| Formula | Space group | Method | Remark | Result |
|---|---|---|---|---|
| rhombohedral GaAl4N5 | R-3m, #166 | PET-MAD-S 1.6 (machine-learned potential) | - | unit cell volume (hexagonal axes) 254.0 Å³; number of formula units Z 3 |
| Cs2AgIrCl6 | P-3m1 | PBEsol | - | unit cell volume (Z = 1) 291.0 Å³ |
| monoclinic TiMoSiGe3 | C2, #5 | r2SCAN | - | unit-cell volume 180.6 Å³; number of formula units Z 2 |
| tetragonal Pd8Co | I4/mmm, #139 | r2SCAN | - | cell volume V (Z = 2) 263.3 Å³ |
| hexagonal Re3N2S3 | P-62m, #189 | PBE | - | volume of the conventional unit cell (8 atoms) 102.7 Å³ |
| tetragonal HgCdS2 | I-42d, #122 | r2SCAN | - | conventional cell volume 411.3 Å³; number of formula units Z 4 |
| orthorhombic CuLa4LiO8 | Cmmm, #65 | HSE06 | - | conventional cell volume 362.3 Å³; number of atoms in the cell 28; volume per atom 12.94 Å³ |
| tetragonal GaNaS2 | I-42d, #122 | r2SCAN | - | conventional cell volume 363.4 Å³; number of atoms in the cell 16 |
| In2O3 | Pnnm | r2SCAN | - | unit cell volume (Z = 2) 179.7 Å³ |
| Rb4OBr2 | I4/mmm | PBE | - | conventional cell volume (14 atoms) 535.6 Å³ |
| monoclinic Ga6InP3NSb3 | Cm, #8 | r2SCAN | - | unit cell volume 634.8 Å³; number of atoms in the cell 28; volume per atom 22.67 Å³ |
| Pu | I4/mmm | PBEsol | doubtful | unit cell volume (2 atoms) 38.31 Å³ |
| orthorhombic Ti5Si2N3 | Immm, #71 | BEEF-vdW | - | unit cell volume (20 atoms) 245.4 Å³ |
| orthorhombic Bi2NiCs2 | Cmcm, #63 | PBEsol | - | volume of the conventional unit cell 753.9 Å³; number of atoms in the cell 20 |
| cubic CrV2Ti | Fm-3m, #225 | HISS | - | unit cell volume 210.3 Å³; number of atoms in the cell 16 |
| tetragonal RbF2 | I4/mmm, #139 | MS-PBEl | - | unit cell volume 128.9 Å³; number of formula units Z 2 |
| tetragonal USmBa2O6 | I4/m, #87 | r²SCAN+U | - | cell volume 339.8 Å³; number of formula units Z 2 |
| tetragonal VZr3CN3 | P4/mmm, #123 | r2SCAN | not the ground state | unit cell volume 93.58 Å³; number of atoms in the cell 8; volume per atom 11.70 Å³ |
| trigonal In2GaAs2Sb | P3m1, #156 | PBEsol | - | volume of the conventional unit cell 170.7 Å³; number of formula units Z 1 |
| LaAlN2 | Pna21 | r2SCAN | - | cell volume V (16 atoms) 240.0 Å³; volume per atom 15.00 Å³ |
| monoclinic TiSiO4 | P2, #3 | r²SCAN+rVV10 | - | unit cell volume 263.3 Å³; number of atoms in the cell 18 |
| monoclinic TeSe3O8 | C2, #5 | PBEsol | - | cell volume V 335.7 Å³; number of atoms in the cell 24 |
| tetragonal In3Sr5 | I4/mcm, #140 | r²SCAN+rVV10 | - | unit cell volume (32 atoms) 1249 Å³ |
| orthorhombic NbWHfN3 | Imm2, #44 | PBE | - | unit cell volume (12 atoms) 131.4 Å³ |